DFT results

Mg$_2$MnI$_3$Br$_3$ [P1] was studied in DFT (PBEsol) (remark: another spin order may be lower), where its total spin moment equals 5.00 μB per formula unit.
SmSbTe [P4/nmm] was studied in DFT (PBEsol) (remark: other calculations of this phase find no net moment), where its total spin moment per formula unit equals 5.34 μB.
Within HSEsol, rock-salt rubidium bromide [Fm$\bar{3}$m] is found to have a total spin moment of 0.00 μB per formula unit.
Within r2SCAN+rVV10, Cs$_4$PaU$_3$S$_{12}$ [Im$\bar{3}$m] is found to have a total magnetization of 0.00 μB per formula unit.